Computed values

According to r2SCAN, Y2WRuB4 (P21/m) has a cell volume V of 205.0 Å³ and a number of formula units Z of 2.

According to r2SCAN, GdPdSb (P63mc) has a volume of the conventional unit cell (Z = 2) of 137.4 Å³.

According to GFN1-xTB (tight binding), CoSi (Pnma) (remark: doubtful: it relaxed to a cell whose proportions differ from the given one's by over 8%) has a unit cell volume of 100.5 Å³ and a number of atoms in the cell of 8.

At the r2SCAN level, Mg5Pd2In5 (C2/m) shows a unit cell volume of 520.1 Å³ and a number of atoms in the cell of 24.

According to PET-OMAD-S (machine-learned potential), CaCdC2O6 (R-3) has a volume of the unit cell (hexagonal axes, 30 atoms) of 353.5 Å³.

According to r2SCAN, AlTiTaO6 (P42nm) has a unit-cell volume (18 atoms) of 185.6 Å³.

At the PBEsol level, BaPbHf2O6 (P4/mmm) shows a volume of the unit cell (Z = 1) of 141.7 Å³ and a volume per atom of 14.17 Å³.

According to r2SCAN, CsCl-type YCu has a conventional cell volume of 41.56 Å³ and a number of atoms in the cell of 2.

At the r²SCAN+rVV10 level, BaPdBi (Pnma) shows a unit cell volume of 338.3 Å³ and a number of atoms in the cell of 12.

At the r2SCAN level, NiPS (Pca21) shows a unit-cell volume of 170.9 Å³, a number of formula units Z of 4 and a volume per atom of 14.24 Å³.

At the BLYP level, PbMgSSe (R3m) shows a unit cell volume (hexagonal axes) of 361.8 Å³ and a number of atoms in the cell of 12.

At the r2SCAN level, CaMn2Ge2 (I4/mmm) shows a cell volume V of 189.0 Å³ and a number of atoms in the cell of 10.

According to r2SCAN, CaRh2Sn2 (I4/mmm) has a volume of the conventional unit cell of 216.8 Å³ and a number of formula units Z of 2.

At the PET-MAD-S 1.6 (machine-learned potential) level, Ca2ZnNAs (P21/m) shows a unit cell volume of 195.0 Å³ and a number of formula units Z of 2.

At the r2SCAN level, La8RhPd2 (C2/m) shows a unit cell volume of 716.8 Å³, a number of atoms in the cell of 22 and a volume per atom of 32.58 Å³.

According to r²SCAN+rVV10, InGe2SbTe5 (P3m1) has a cell volume (Z = 1) of 267.6 Å³.

According to EAM (force field), Au2Cu (Pnma) has a cell volume V (Z = 4) of 178.2 Å³ and a volume per atom of 14.85 Å³.

According to r²SCAN+U, Ca6La2Mn7CrO24 (P-1) has a volume of the conventional unit cell (Z = 1) of 431.2 Å³.

According to r2SCAN, La5CoSi2 (Fmmm) has a volume of the conventional unit cell (64 atoms) of 1772 Å³.

At the r²SCAN+rVV10 level, CuBSe2 (Pna21) shows a unit-cell volume (Z = 4) of 268.2 Å³.

According to PBEsol, Y6CoBr10 (P-1) has a cell volume V (17 atoms) of 509.9 Å³.

At the r2SCAN level, BaPd2Cu3 (P6/mmm) shows a unit cell volume of 105.9 Å³ and a number of formula units Z of 1.

At the r²SCAN+rVV10 level, OsTa2S2 (I4/mmm) shows a conventional cell volume (Z = 2) of 165.8 Å³ and a volume per atom of 16.58 Å³.

According to r²SCAN+U, Cs4CoSiO6 (Amm2) has a cell volume (Z = 2) of 520.6 Å³.